Calculated properties

CaLaAl3O7 (P21), hole transport; r²SCAN + SOC (remark: The holes are so heavy that they may hop rather than move in bands, which the calculation assumes); S (900 K, doping 1e+18 cm⁻³): 835 uV/K; S (900 K, doping 1e+19 cm⁻³): 637 uV/K; S (900 K, doping 1e+20 cm⁻³): 439 uV/K; S (900 K, doping 1e+21 cm⁻³): 242 uV/K
BaSi (Cmcm), electrons in the conduction band; r²SCAN + SOC (remark: The undoped crystal's own electrons and holes change the coefficient by 10 μV/K or more up to 10²¹ per cm³ at 300 K, up to 10²¹ at 600 K and up to 10²¹ at 900 K, and the second set's often at heavier doping and lower temperature too. Those values hang on the overlap, and on giving electrons and holes the same relaxation time. r2SCAN can close a real gap. HSE06 gives these bands no gap); S (900 K, doping 1e+18 cm⁻³): -7 uV/K; S (900 K, doping 1e+19 cm⁻³): -7 uV/K; S (900 K, doping 1e+20 cm⁻³): -10 uV/K; S (900 K, doping 1e+21 cm⁻³): -39 uV/K
Ge2TeS2 (Cc), hole transport; r²SCAN + SOC; S (900 K, doping 1e+18 cm⁻³): 714 uV/K; S (900 K, doping 1e+19 cm⁻³): 522 uV/K; S (900 K, doping 1e+20 cm⁻³): 325 uV/K; S (900 K, doping 1e+21 cm⁻³): 140 uV/K
antiperovskite Dy3AlC, hole transport; r²SCAN + SOC (remark: The undoped crystal's own electrons and holes change the coefficient by 10 μV/K or more up to 10²⁰ per cm³ at 300 K, up to 10²¹ at 600 K and up to 10²¹ at 900 K, and the second set's often at heavier doping and lower temperature too. Those values, of which some even have their sign reversed, hang on the overlap, and on giving electrons and holes the same relaxation time. r2SCAN can close a real gap. In the DFT code and without spin-orbit coupling, HSE06 gives these bands no gap); S (900 K, doping 1e+18 cm⁻³): -18 uV/K; S (900 K, doping 1e+19 cm⁻³): -16 uV/K; S (900 K, doping 1e+20 cm⁻³): -2 uV/K; S (900 K, doping 1e+21 cm⁻³): 92 uV/K
Ge2Sb2S5 (P-3m1), hole transport; HSE06 + SOC; S (900 K, doping 1e+18 cm⁻³): -63 uV/K; S (900 K, doping 1e+19 cm⁻³): -59 uV/K; S (900 K, doping 1e+21 cm⁻³): 54 uV/K
SrInAlTe4 (P4/nbm), hole transport; HSE06 + SOC; S (900 K, doping 1e+18 cm⁻³): 678 uV/K; S (900 K, doping 1e+19 cm⁻³): 483 uV/K; S (900 K, doping 1e+20 cm⁻³): 287 uV/K; S (900 K, doping 1e+21 cm⁻³): 107 uV/K
In3VO7 (Cmcm), electrons; HSE06 + SOC; S (900 K, doping 1e+18 cm⁻³): -759 uV/K; S (900 K, doping 1e+19 cm⁻³): -560 uV/K; S (900 K, doping 1e+20 cm⁻³): -364 uV/K; S (900 K, doping 1e+21 cm⁻³): -177 uV/K
Na2Cu4S3 (C2/m), hole transport; r²SCAN + SOC (remark: The undoped crystal's own electrons and holes change the coefficient by 10 μV/K or more up to 10¹⁹ per cm³ at 300 K, up to 10²⁰ at 600 K and up to 10²⁰ at 900 K, and the second set's often at heavier doping and lower temperature too. Those values hang on the gap, and on giving electrons and holes the same relaxation time. r2SCAN usually makes a gap too narrow. HSE06 gives these bands a gap of 0.78 eV); S (900 K, doping 1e+18 cm⁻³): 59 uV/K; S (900 K, doping 1e+19 cm⁻³): 78 uV/K; S (900 K, doping 1e+20 cm⁻³): 174 uV/K; S (900 K, doping 1e+21 cm⁻³): 81 uV/K
Ca2Nb2O7 (C2/m), electrons in the conduction band; HSE06 + SOC; S (900 K, doping 1e+18 cm⁻³): -809 uV/K; S (900 K, doping 1e+19 cm⁻³): -611 uV/K; S (900 K, doping 1e+20 cm⁻³): -412 uV/K; S (900 K, doping 1e+21 cm⁻³): -212 uV/K
Sr6SeS5 (C2/m), hole transport; r²SCAN + SOC; S (900 K, doping 1e+18 cm⁻³): 712 uV/K; S (900 K, doping 1e+19 cm⁻³): 514 uV/K; S (900 K, doping 1e+20 cm⁻³): 320 uV/K; S (900 K, doping 1e+21 cm⁻³): 148 uV/K
ordered HgTe0.75Se0.25 (Pmn21), electrons in the conduction band; r²SCAN + SOC (remark: The undoped crystal's own electrons and holes change the coefficient by 10 μV/K or more up to 10¹⁸ per cm³ at 300 K, up to 10¹⁹ at 600 K and up to 10¹⁹ at 900 K, and the second set's often at heavier doping and lower temperature too. Those values hang on the gap, and on giving electrons and holes the same relaxation time. r2SCAN usually makes a gap too narrow. HSE06 gives these bands no gap); S (900 K, doping 1e+18 cm⁻³): -68 uV/K; S (900 K, doping 1e+19 cm⁻³): -85 uV/K; S (900 K, doping 1e+20 cm⁻³): -69 uV/K
Zn3GaRhO6 (R3m), hole transport; HSE06 + SOC (remark: The holes are so heavy that they may hop rather than move in bands, which the calculation assumes); S (900 K, doping 1e+18 cm⁻³): 790 uV/K; S (900 K, doping 1e+19 cm⁻³): 592 uV/K; S (900 K, doping 1e+20 cm⁻³): 392 uV/K; S (900 K, doping 1e+21 cm⁻³): 186 uV/K
Ba2YInS5 (Cmc21), hole transport; HSE06 + SOC; S (900 K, doping 1e+18 cm⁻³): 734 uV/K; S (900 K, doping 1e+19 cm⁻³): 536 uV/K; S (900 K, doping 1e+20 cm⁻³): 341 uV/K; S (900 K, doping 1e+21 cm⁻³): 166 uV/K
Cu2O (Imma), electrons in the conduction band; r²SCAN + SOC (remark: The undoped crystal's own electrons and holes change the coefficient by 10 μV/K or more up to 10¹⁸ per cm³ at 300 K, up to 10¹⁹ at 600 K and up to 10¹⁹ at 900 K, and the second set's often at heavier doping and lower temperature too. Those values hang on the overlap, and on giving electrons and holes the same relaxation time. r2SCAN can close a real gap. HSE06 gives these bands a gap of 0.80 eV); S (900 K, doping 1e+18 cm⁻³): -65 uV/K; S (900 K, doping 1e+19 cm⁻³): -67 uV/K; S (900 K, doping 1e+20 cm⁻³): -60 uV/K
hexagonal GeSb2Te4 (R-3m), electrons; r²SCAN + SOC (remark: The undoped crystal's own electrons and holes change the coefficient by 10 μV/K or more up to 10¹⁸ per cm³ at 300 K, up to 10¹⁹ at 600 K and up to 10²⁰ at 900 K, and the second set's often at heavier doping and lower temperature too. Those values, of which some even have their sign reversed, hang on the gap, and on giving electrons and holes the same relaxation time. r2SCAN usually makes a gap too narrow. HSE06 gives these bands a gap of 0.21 eV); S (900 K, doping 1e+18 cm⁻³): 39 uV/K; S (900 K, doping 1e+19 cm⁻³): -14 uV/K; S (900 K, doping 1e+20 cm⁻³): -190 uV/K; S (900 K, doping 1e+21 cm⁻³): -137 uV/K
Ca3Al3NbSi2O14 (P321), holes; r²SCAN + SOC (remark: The holes are so heavy that they may hop rather than move in bands, which the calculation assumes); S (900 K, doping 1e+18 cm⁻³): 854 uV/K; S (900 K, doping 1e+19 cm⁻³): 656 uV/K; S (900 K, doping 1e+20 cm⁻³): 457 uV/K; S (900 K, doping 1e+21 cm⁻³): 259 uV/K